DFT results

compound & symmetry & system & functional & remark & result \\
\hline
Ag₂BeS₄Si & I4̄ & substitutional Al on the Be site & r²SCAN with HSE06 band edges & - & PL FWHM (300 K, hole capture, initial charge -1) 0.41 eV \\
delafossite AgInO₂ & - & In antisite on the Ag site & r²SCAN with HSE06 band edges & further charges may be stable & FWHM at 300 K of the luminescence from electron capture by a centre of charge +2 0.31 eV \\